Simulation summary

compound	symmetry	theory	result
RhPd3Sb2	C2/m	DFT (r2SCAN)	unit cell volume 208.9 Å³; number of formula units Z 2
Au2VTi5	P-4m2	PET-OMat-S (machine-learned potential)	cell volume (8 atoms) 130.4 Å³; volume per atom 16.29 Å³
Cu2GeI4	P-3m1	DFT (r2SCAN)	unit-cell volume (Z = 1) 222.7 Å³
Hf2P2Se	P-3m1	AM05	cell volume (Z = 1) 98.25 Å³; volume per atom 19.65 Å³
CdPtPd2	P4/mmm	DFT (r2SCAN)	conventional cell volume 63.68 Å³; number of atoms in the cell 4; volume per atom 15.92 Å³
NiCoZn2Mg4F16	P-1	DFT (PBEsol)	unit-cell volume (24 atoms) 269.2 Å³; volume per atom 11.22 Å³
UThTe2	P4/mmm	DFT (r2SCAN)	unit-cell volume 126.0 Å³; number of atoms in the cell 4
Mo2VReS8	Pmm2	DFT (LDA)	unit-cell volume (Z = 1) 194.4 Å³; volume per atom 16.20 Å³
ZnLiPTe4	I-4	rev-vdW-DF2	unit cell volume 440.0 Å³; number of atoms in the cell 14; volume per atom 31.43 Å³
Tl3PS4 (thallium tetrathiophosphate)	Pnma	vdW-DF2	cell volume (Z = 4) 990.4 Å³
Ga7BIn4P8As4	Fmm2	DFT (PBEsol)	conventional cell volume 2087 Å³; number of atoms in the cell 96
NbLaSi	P4/nmm	DFT (r2SCAN)	cell volume 140.6 Å³; number of atoms in the cell 6
ZrGa2O5	P4/mmm	DFT (r2SCAN)	conventional cell volume (8 atoms) 100.2 Å³
InMo3Te3	P6_3/m	DFT (PBE)	cell volume 370.3 Å³; number of formula units Z 2
SnGe2O6	C2	PET-OMat-S (machine-learned potential)	unit-cell volume 281.3 Å³; number of formula units Z 2
LiRb2Sb	Cmcm	HSEsol	conventional cell volume (16 atoms) 610.2 Å³
Os2USi2	I4/mmm	DFT (r2SCAN)	volume of the conventional unit cell 166.7 Å³; number of atoms in the cell 10
Zn3Pd2Co2	I4/mmm	DFT (r2SCAN)	volume of the conventional unit cell 182.3 Å³; number of formula units Z 2
CdPbF4	P4/mmm	DFT (r2SCAN)	unit-cell volume 90.00 Å³; number of atoms in the cell 6
Ca3Mg2Ga	Cmmm	DFT (r2SCAN)	cell volume 684.0 Å³; number of formula units Z 4; volume per atom 28.50 Å³
Mg2PAs3	Cmc2_1	DFT (PBEsol)	volume of the conventional unit cell (24 atoms) 580.3 Å³; volume per atom 24.18 Å³
TlPt2Se3	P63mc	DFT (r2SCAN)	unit cell volume 587.8 Å³; number of atoms in the cell 24
WRuIrCo	Pmmm	DFT (PBEsol)	unit cell volume 52.89 Å³; number of formula units Z 1
delafossite AgLuO2	R-3m	DFT (LDA)	unit cell volume (hexagonal axes, 12 atoms) 178.1 Å³; volume per atom 14.85 Å³